[r2SCAN+U] monoclinic Ca14H2O39Ti13 [Pm], no spin: volume = 11.6 Å³ per atom
[r2SCAN+D3(BJ)-ATM] tetragonal CaCu4Mg2 [I4/mmm], neutral Ca-on-Mg antisite, 28-atom cell: density of states within about 0.4 eV of the Fermi level = 0.367 states/eV per atom
[DFT-r2SCAN] tetragonal Ag2Gd [I4/mmm]: elastic constant (C11) = 95.8 GPa, elastic constant (C12) = 66.7 GPa, elastic constant (C13) = 65.3 GPa, elastic constant (C33) = 130 GPa, elastic constant (C44) = 28.2 GPa, elastic constant (C66) = 58.2 GPa
[HSE06 + spin-orbit coupling] tetragonal GeN4SiZn2 [I-4], p-type conduction: Seebeck coefficient at 900 K (doping 1e+18 per cm³) = 864 μV/K, Seebeck coefficient at 900 K (doping 1e+19 per cm³) = 666 μV/K, Seebeck coefficient at 900 K (doping 1e+20 per cm³) = 468 μV/K, Seebeck coefficient at 900 K (doping 1e+21 per cm³) = 270 μV/K
[r2SCAN+rVV10 with HSE06 band edges] rhombohedral ordered MgBr0.5Cl1.5 [R-3m]: p type limit above valence band = 0.81 eV, n type limit below conduction band = 0.89 eV
[r2SCAN+rVV10] triclinic C32H36N8O2Tl2 [P-1]: shear modulus = 5.7 GPa, Young's modulus = 15.0 GPa, Poisson ratio = 0.31, density = 2.12 g/cm³, hydrostatic bulk modulus = 12.9 GPa, universal anisotropy index = 2.2
[BLYP] orthorhombic Bi2O5Sr2 [Pnma]: formation energy = -2.06 eV per atom
[r2SCAN shifted to the HSE06 gap] monoclinic Pd2RaS4 [P2_1/m]: refractive index at 589 nm (perpendicular to the ab plane) = 3.27, refractive index at 589 nm (along b) = 3.45, refractive index at 589 nm (along a) = 3.81